Q: What does r2SCAN+U give for orthorhombic CrPtYO5 [No. 55]?
A: The net magnetization is 0.00 μB per atom.

Task: estimate the r²SCAN result for tetragonal AuNi [No. 129].
Answer: net magnetization 0.00 μB per atom

Q: What does r²SCAN give for monoclinic CaSr3Ba3 [No. 12]?
A: The net magnetization is 0.00 μB per atom.

Q: What does r²SCAN give for orthorhombic Ru4Ta3Mg [No. 47]?
A: The net magnetization is 0.01 μB per atom.